Computed values

crystal; space group; method; result
orthorhombic MnHfAs; Pnma; r²SCAN; "electric field gradient V_zz at Hf -4.85 ×10²¹ V/m²; asymmetry parameter of the electric field gradient at Hf 0.25; magnitude of the Hf quadrupole coupling constant 395 MHz; highest nuclear quadrupole resonance frequency of hafnium 84.1 MHz; electric field gradient V_zz at Mn 2.25 ×10²¹ V/m²; asymmetry parameter of the electric field gradient at Mn 0.67"
monoclinic Zn3CoSc6; P2_1/m; r²SCAN; "electric field gradient V_zz at Co -2.75 ×10²¹ V/m²; asymmetry parameter of the electric field gradient at Co 0.47; magnitude of the Co quadrupole coupling constant 28.0 MHz; highest nuclear quadrupole resonance frequency of cobalt 5.86 MHz"
tetragonal TlGd; P4/mmm; r²SCAN; "electric field gradient V_zz at Gd 1.24 ×10²¹ V/m²; asymmetry parameter of the electric field gradient at Gd 0.00; magnitude of the Gd quadrupole coupling constant 38.0 MHz; highest nuclear quadrupole resonance frequency of gadolinium 19.0 MHz; electric field gradient V_zz at Tl -38.4 ×10²¹ V/m²; asymmetry parameter of the electric field gradient at Tl 0.00"
orthorhombic Ag3Ca3P; Cmcm; r²SCAN; "electric field gradient V_zz at P 0.71 ×10²¹ V/m²; asymmetry parameter of the electric field gradient at P 0.20"
monoclinic In5Zn2Zr4; P2/m; r²SCAN; "electric field gradient V_zz at Zn -1.51 ×10²¹ V/m²; asymmetry parameter of the electric field gradient at Zn 0.59; magnitude of the Zn quadrupole coupling constant 4.46 MHz; highest nuclear quadrupole resonance frequency of zinc 1.26 MHz"
CuRhSe2; R-3m; r²SCAN; "electric field gradient V_zz at Cu -8.61 ×10²¹ V/m²; asymmetry parameter of the electric field gradient at Cu 0.00; magnitude of the Cu quadrupole coupling constant 45.8 MHz; highest nuclear quadrupole resonance frequency of copper 22.9 MHz; electric field gradient V_zz at Rh 5.06 ×10²¹ V/m²; asymmetry parameter of the electric field gradient at Rh 0.00"
orthorhombic VTiCsF6; Imma; r2SCAN+U; "electric field gradient V_zz at Cs -1.79 ×10²¹ V/m²; asymmetry parameter of the electric field gradient at Cs 0.60; magnitude of the Cs quadrupole coupling constant 0.148 MHz; highest nuclear quadrupole resonance frequency of cesium 0.031 MHz; electric field gradient V_zz at Ti -6.58 ×10²¹ V/m²; asymmetry parameter of the electric field gradient at Ti 0.99"
orthorhombic Ga3Pt4Mg2; Cmce; r²SCAN; "electric field gradient V_zz at Mg -0.99 ×10²¹ V/m²; asymmetry parameter of the electric field gradient at Mg 0.82; magnitude of the Mg quadrupole coupling constant 4.76 MHz; highest nuclear quadrupole resonance frequency of magnesium 1.30 MHz"
tetragonal Al2FeMnCr2; P4mm; r²SCAN; "electric field gradient V_zz at Mn 0.54 ×10²¹ V/m²; asymmetry parameter of the electric field gradient at Mn 0.22; magnitude of the Mn quadrupole coupling constant 4.31 MHz; highest nuclear quadrupole resonance frequency of manganese 1.28 MHz; electric field gradient V_zz at Fe -4.35 ×10²¹ V/m²; asymmetry parameter of the electric field gradient at Fe 0.95"
monoclinic Ag6MgY; C2/m; r²SCAN; "electric field gradient V_zz at Y -3.54 ×10²¹ V/m²; asymmetry parameter of the electric field gradient at Y 0.58; electric field gradient V_zz at Mg -0.64 ×10²¹ V/m²; asymmetry parameter of the electric field gradient at Mg 0.59; magnitude of the Mg quadrupole coupling constant 3.10 MHz; highest nuclear quadrupole resonance frequency of magnesium 0.879 MHz"
RbBaInBr6; P-31c; r2SCAN+rVV10; "electric field gradient V_zz at Rb 0.96 ×10²¹ V/m²; asymmetry parameter of the electric field gradient at Rb 0.00; magnitude of the Rb quadrupole coupling constant 3.10 MHz; highest nuclear quadrupole resonance frequency of rubidium 1.55 MHz; electric field gradient V_zz at Ba 6.40 ×10²¹ V/m²; asymmetry parameter of the electric field gradient at Ba 0.00"
hexagonal Hf6BAs2; P-62m; r²SCAN; "electric field gradient V_zz at B -1.02 ×10²¹ V/m²; asymmetry parameter of the electric field gradient at B 0.00; magnitude of the B quadrupole coupling constant 1.00 MHz; highest nuclear quadrupole resonance frequency of boron 0.502 MHz; electric field gradient V_zz at As -1.75 ×10²¹ V/m²; asymmetry parameter of the electric field gradient at As 0.00"
cubic RuPrBa2O6; Fm-3m; r²SCAN; "electric field gradient V_zz at Ba 0.161 ×10²¹ V/m²; asymmetry parameter of the electric field gradient at Ba 0.00; magnitude of the Ba quadrupole coupling constant 0.918 MHz; highest nuclear quadrupole resonance frequency of barium 0.459 MHz; electric field gradient V_zz at Ru 0.029 ×10²¹ V/m²; asymmetry parameter of the electric field gradient at Ru 0.00"
C4H4Mo2N2O6; Pbca; r2SCAN+rVV10; "electric field gradient V_zz at Mo 6.76 ×10²¹ V/m²; asymmetry parameter of the electric field gradient at Mo 0.71; magnitude of the Mo quadrupole coupling constant 3.60 MHz; highest nuclear quadrupole resonance frequency of molybdenum 0.999 MHz; electric field gradient V_zz at N -8.29 ×10²¹ V/m²; asymmetry parameter of the electric field gradient at N 0.43"
monoclinic AuGeTeO6; C2/c; r²SCAN; "electric field gradient V_zz at Ge -7.46 ×10²¹ V/m²; asymmetry parameter of the electric field gradient at Ge 0.41; magnitude of the Ge quadrupole coupling constant 35.4 MHz; highest nuclear quadrupole resonance frequency of germanium 5.81 MHz; electric field gradient V_zz at Te 9.89 ×10²¹ V/m²; asymmetry parameter of the electric field gradient at Te 0.13"
monoclinic GaZn3Sr3; C2/m; r²SCAN; "electric field gradient V_zz at Ga 4.95 ×10²¹ V/m²; asymmetry parameter of the electric field gradient at Ga 0.22; magnitude of the Ga quadrupole coupling constant 20.5 MHz; highest nuclear quadrupole resonance frequency of gallium 10.3 MHz"